{"formula": "Ba3P2Se8", "sg": "#164", "xc": "r2SCAN+rVV10", "band gap pressure coefficient [meV/GPa]": -69.1, "calculated band-gap deformation potential dE_g/d ln V [eV]": 2.43, "calculated volume deformation potential of the minimum direct band gap [eV]": 2.41, "bulk modulus −V(∂P/∂V) [GPa]": 35.2}
{"formula": "LiCaAs", "sg": "#187", "xc": "PBEsol", "remark": "doubtful: the gap is so narrow that the bands may be inverted", "electron effective mass m* [m₀]": 0.59}
{"formula": "KSe8", "sg": "#119", "xc": "SevenNet-0 (machine-learned potential)", "lowest zone-center optical phonon frequency (negative if imaginary) [cm^-1]": -28.20}
{"formula": "C11H10F3IN2O3S", "sg": "#2", "xc": "r2SCAN+rVV10", "volume per atom [Å³/atom]": 11.4}